DFT results

With r²SCAN, we obtain for Li2TaBiO6 [R3] a unit cell volume (hexagonal axes) of 329.5 Å³ and a number of formula units Z of 3.
Calculations on Au with r²SCAN yield a unit cell volume of 70.22 Å³ and a number of atoms in the cell of 4.
Calculations on KCrTe2 [R-3m] with r²SCAN+rVV10 yield a unit cell volume (hexagonal axes, 12 atoms) of 348.5 Å³.
With r²SCAN+rVV10, we obtain for ZrVS<sub>4</sub> [C2/m, #12] a cell volume V (Z = 2) of 244.1 Å³.
Calculations on RbTh<sub>2</sub>P<sub>3</sub> [P6<sub>3</sub>/mmc, #194] with HSEsol yield a unit cell volume (12 atoms) of 349.9 Å³.
Calculations on CSi<sub>3</sub> [P3m1, #156] with PBEsol yield a unit cell volume (Z = 1) of 57.94 Å³ and a volume per atom of 14.49 Å³.
Calculations on B2 VRu with PBE yield a cell volume (2 atoms) of 27.22 Å³.
With r²SCAN+U+rVV10, we obtain for CsAg<sub>2</sub>MoBr<sub>8</sub> [P-1, #2] a volume of the unit cell of 384.7 Å³ and a number of atoms in the cell of 12.